First-principles data

r²SCAN run on PdYGe2 (Immm) finished: conventional cell volume (32 atoms) = 617.3 Å³, volume per atom = 19.29 Å³
PBEsol run on GaBPAs (P3m1) finished: volume of the unit cell = 66.60 Å³, number of atoms in the cell = 4